{"compound": "CoNi3Si4", "space_group": "Pm", "system": "isolated Rh impurity", "method": "r2SCAN meta-GGA", "heat of solution of Rh [eV]": -1.31, "heat of solution of Rh at saturation [eV]": 0.07, "change of volume by one atom of Rh [Å³]": 5.5}